Computed values

r²SCAN run on LaBiAs (#129) finished: mass per unit volume = 8.01 g/cc, energy relative to the most stable decomposition products = 241 meV atom⁻¹, atomization energy per atom = 4.01 eV per atom, N(E_F) = 0.82 per eV per atom
r²SCAN run on Rb3Na2Gd5O10 (#2) finished: mass per unit volume = 6.16 g/cc, energy relative to the most stable decomposition products = 53 meV atom⁻¹, atomization energy per atom = 5.49 eV per atom
r2SCAN+D4 run on Au(AsF6)F2 (#2) finished: mass per unit volume = 5.04 g/cc
r²SCAN run on NaMnAs (#129) finished: mass per unit volume = 4.13 g/cc, atomization energy per atom = 3.07 eV per atom; vs experiment: density = 4.09 g/cm³ (Cu2Sb type, measured density)
r2SCAN+U run on VWO5 (P4/n) finished: mass per unit volume = 5.46 g/cc, energy relative to the most stable decomposition products = 34 meV atom⁻¹
r²SCAN run on KHfF5 (P-1) finished: mass per unit volume = 4.76 g/cc, energy relative to the most stable decomposition products = 13 meV atom⁻¹, atomization energy per atom = 5.51 eV per atom
GGA-PBE run on HfTa4VO3 (Pmn21) finished: mass per unit volume = 12.76 g/cc, energy relative to the most stable decomposition products = 145 meV atom⁻¹, atomization energy per atom = 7.44 eV per atom, N(E_F) = 0.58 per eV per atom
r²SCAN run on Sc2Hf2Os2Cu (#107) finished: mass per unit volume = 11.73 g/cc, atomization energy per atom = 6.30 eV per atom, N(E_F) = 0.49 per eV per atom
r²SCAN run on RbAsS2 (Cc) finished: mass per unit volume = 2.88 g/cc, energy relative to the most stable decomposition products = 32 meV atom⁻¹, atomization energy per atom = 3.12 eV per atom
r²SCAN run on Pd3In (#221) finished: mass per unit volume = 11.27 g/cc, energy relative to the most stable decomposition products = 30 meV atom⁻¹, atomization energy per atom = 4.15 eV per atom, N(E_F) = 0.75 per eV per atom
r²SCAN run on calcium yttrium aluminate (#36) finished: mass per unit volume = 4.64 g/cc, atomization energy per atom = 6.52 eV per atom
r²SCAN run on Ga4NbO8 (#12) finished: mass per unit volume = 5.56 g/cc, energy relative to the most stable decomposition products = 28 meV atom⁻¹, atomization energy per atom = 5.34 eV per atom
r2SCAN+rVV10 run on TlHgSbTe3 (#9) finished: mass per unit volume = 7.73 g/cc, atomization energy per atom = 2.43 eV per atom
r²SCAN run on perovskite Na2TiTeO6 finished: mass per unit volume = 4.84 g/cc, energy relative to the most stable decomposition products = 18 meV atom⁻¹, atomization energy per atom = 4.73 eV per atom
r²SCAN run on Hf2Ta3C5 (#139) finished: mass per unit volume = 13.76 g/cc, energy relative to the most stable decomposition products = 22 meV atom⁻¹, atomization energy per atom = 8.33 eV per atom, N(E_F) = 0.27 per eV per atom
r²SCAN run on SrAlSiN3 (#9) finished: mass per unit volume = 4.18 g/cc, energy relative to the most stable decomposition products = 5 meV atom⁻¹, atomization energy per atom = 5.54 eV per atom; vs experiment: SrAlSiN3 (orthorhombic, Cmc21): density = 4.145 g/cm³ (calculated from X-ray cell)
r2SCAN+rVV10 run on PdSn2S2 (#148) finished: mass per unit volume = 5.68 g/cc, atomization energy per atom = 3.93 eV per atom, N(E_F) = 0.139 per eV per atom
r²SCAN run on TaNiAs2 (Pnma) finished: mass per unit volume = 10.53 g/cc, atomization energy per atom = 5.04 eV per atom, N(E_F) = 0.33 per eV per atom
vdW-DF-cx run on TlRhSnBr6 (#146) finished: mass per unit volume = 5.87 g/cc, energy relative to the most stable decomposition products = 18 meV atom⁻¹
r²SCAN run on SrCaNp2O8 (#12) finished: mass per unit volume = 7.60 g/cc, energy relative to the most stable decomposition products = 45 meV atom⁻¹, atomization energy per atom = 6.16 eV per atom
r²SCAN run on Ba2TiO3(TeO3) (#146) finished: mass per unit volume = 5.97 g/cc, energy relative to the most stable decomposition products = 102 meV atom⁻¹, atomization energy per atom = 5.46 eV per atom
r²SCAN run on YMnGe (P4/nmm) finished: mass per unit volume = 5.98 g/cc, atomization energy per atom = 4.46 eV per atom, N(E_F) = 0.255 per eV per atom
r²SCAN run on Gd2CdSe4 (#227) finished: mass per unit volume = 5.97 g/cc, energy relative to the most stable decomposition products = 13 meV atom⁻¹, atomization energy per atom = 4.48 eV per atom; vs experiment: Gd2CdSe4 (Th3P4 type, I-43d): density = 7.1 g/cm³ (X-ray density)
r2SCAN+U run on Na2NiGaO4 (#2) finished: mass per unit volume = 4.94 g/cc, energy relative to the most stable decomposition products = 9 meV atom⁻¹
GGA-PBEsol run on defect chalcopyrite mercury selenogallate finished: mass per unit volume = 6.141 g/cc, average nearest-neighbor distance = 2.457 angstrom, cell length a = 5.728 angstrom, lattice parameter c = 10.81 angstrom, mean bond length between the Se site and its 3 nearest neighbours = 2.502 angstrom; vs experiment: density = 6.18 g/cm³ (defect chalcopyrite), a = 5.7 Å
r2SCAN+rVV10 run on TlGdBr6 (#22) finished: mass per unit volume = 3.82 g/cc, energy relative to the most stable decomposition products = 74 meV atom⁻¹, atomization energy per atom = 3.22 eV per atom
GGA-PBEsol run on NaTl-type LiZn (#227) finished: mass per unit volume = 4.318 g/cc, average nearest-neighbor distance = 2.624 angstrom, cell length a = 6.059 angstrom, average distance from Zn to its 8 nearest neighbors = 2.624 angstrom; vs experiment: a = 6.222 Å (NaTl type (B32))
GGA-PBEsol run on SrLa3 (#221) finished: mass per unit volume = 5.633 g/cc, average nearest-neighbor distance = 3.746 angstrom, cell length a = 5.297 angstrom, average distance from Sr to its 12 nearest neighbors = 3.746 angstrom, average distance from La to its 12 nearest neighbors = 3.746 angstrom
r2SCAN+rVV10 run on K2IrSe6 (R-3) finished: mass per unit volume = 5.41 g/cc, energy relative to the most stable decomposition products = 36 meV atom⁻¹, atomization energy per atom = 3.50 eV per atom, N(E_F) = 0.34 per eV per atom
GGA-PBEsol run on Al4PAsSb2 (#121) finished: mass per unit volume = 3.756 g/cc, average nearest-neighbor distance = 2.481 angstrom, cell length a = 5.865 angstrom, lattice parameter c = 11.76 angstrom, mean bond length between the Al site and its 4 nearest neighbours = 2.544 angstrom
r2SCAN+U run on AgFeCl6 (#10) finished: mass per unit volume = 3.09 g/cc, energy relative to the most stable decomposition products = 43 meV atom⁻¹
GGA-PBE run on ZrIn2 (I41/amd), no spin finished: mass per unit volume = 7.88 g/cc, atomization energy per atom = 3.89 eV per atom, N(E_F) = 0.39 per eV per atom